DFT results

* Ba<sub>2</sub>Mg<sub>3</sub>AgGe<sub>4</sub> [P-4m2, No. 115]: DFT-r2SCAN formation energy relative to the convex hull 88 meV atom⁻¹, energy of cohesion 3.19 eV atom⁻¹, N(E<sub>F</sub>) 0.38 per eV per atom, γ<sub>band</sub> 8.9 mJ/(mol K²), mass per unit volume 5.09 g/cm3
* Co20Al3B6 [Fm-3m]: DFT-r2SCAN formation energy relative to the convex hull 34 meV atom⁻¹, energy of cohesion 5.11 eV atom⁻¹, N(E<sub>F</sub>) 0.86 per eV per atom, γ<sub>band</sub> 58.6 mJ/(mol K²), mass per unit volume 7.82 g/cm3
* Y<sub>3</sub>Pd<sub>4</sub>Ge<sub>4</sub> [Immm, No. 71]: DFT-r2SCAN formation energy relative to the convex hull 0.0 meV atom⁻¹, energy of cohesion 4.98 eV atom⁻¹, N(E<sub>F</sub>) 0.56 per eV per atom, γ<sub>band</sub> 14.4 mJ/(mol K²), mass per unit volume 7.95 g/cm3
* Sc<sub>2</sub>MoAl<sub>3</sub> [R-3m, No. 166]: DFT-r2SCAN formation energy relative to the convex hull 0.0 meV atom⁻¹, energy of cohesion 4.54 eV atom⁻¹, N(E<sub>F</sub>) 0.52 per eV per atom, γ<sub>band</sub> 7.32 mJ/(mol K²), mass per unit volume 4.08 g/cm3
* Hf2Zr4Ga3C3 [C2/c]: DFT-r2SCAN formation energy relative to the convex hull 55 meV atom⁻¹, energy of cohesion 6.41 eV atom⁻¹, N(E<sub>F</sub>) 0.30 per eV per atom, γ<sub>band</sub> 8.4 mJ/(mol K²), mass per unit volume 8.00 g/cm3, formation enthalpy with spin-orbit coupling -0.838 eV atom⁻¹
* NbPdPt [Pmmm]: DFT-r2SCAN formation energy relative to the convex hull 32 meV atom⁻¹, energy of cohesion 6.02 eV atom⁻¹, N(E<sub>F</sub>) 0.58 per eV per atom, γ<sub>band</sub> 4.14 mJ/(mol K²), mass per unit volume 13.91 g/cm3, formation enthalpy with spin-orbit coupling -0.609 eV atom⁻¹
* Zr3CSb [Cmcm]: DFT-r2SCAN formation energy relative to the convex hull 0.0 meV atom⁻¹, energy of cohesion 6.35 eV atom⁻¹, N(E<sub>F</sub>) 0.45 per eV per atom, γ<sub>band</sub> 5.30 mJ/(mol K²), mass per unit volume 7.20 g/cm3, formation enthalpy with spin-orbit coupling -0.901 eV atom⁻¹
* La<sub>5</sub>InAl<sub>2</sub> [I4/mcm, No. 140]: DFT-r2SCAN formation energy relative to the convex hull 25 meV atom⁻¹, energy of cohesion 4.06 eV atom⁻¹, N(E<sub>F</sub>) 0.79 per eV per atom, γ<sub>band</sub> 14.80 mJ/(mol K²), mass per unit volume 5.58 g/cm3
* Pd6In2Sb [P-62m]: DFT-r2SCAN formation energy relative to the convex hull 42 meV atom⁻¹, energy of cohesion 4.04 eV atom⁻¹, N(E<sub>F</sub>) 0.34 per eV per atom, γ<sub>band</sub> 7.29 mJ/(mol K²), mass per unit volume 10.71 g/cm3, formation enthalpy with spin-orbit coupling -0.486 eV atom⁻¹
* SrCa<sub>5</sub>Cd<sub>3</sub> [P6<sub>3</sub>/mcm, No. 193]: DFT-r2SCAN formation energy relative to the convex hull 54 meV atom⁻¹, energy of cohesion 1.92 eV atom⁻¹, N(E<sub>F</sub>) 0.76 per eV per atom, γ<sub>band</sub> 16.11 mJ/(mol K²), mass per unit volume 3.48 g/cm3
* Ti<sub>4</sub>C<sub>2</sub>BiS [P-6m2, No. 187]: DFT-r2SCAN formation energy relative to the convex hull 35 meV atom⁻¹, energy of cohesion 5.91 eV atom⁻¹, N(E<sub>F</sub>) 0.45 per eV per atom, γ<sub>band</sub> 8.56 mJ/(mol K²), mass per unit volume 6.69 g/cm3, formation enthalpy with spin-orbit coupling -1.005 eV atom⁻¹
* Fe<sub>8</sub>RuS<sub>8</sub> [Fm-3m, No. 225]: DFT-r2SCAN formation energy relative to the convex hull 31 meV atom⁻¹, energy of cohesion 4.44 eV atom⁻¹, N(E<sub>F</sub>) 0.34 per eV per atom, γ<sub>band</sub> 13.8 mJ/(mol K²), mass per unit volume 4.83 g/cm3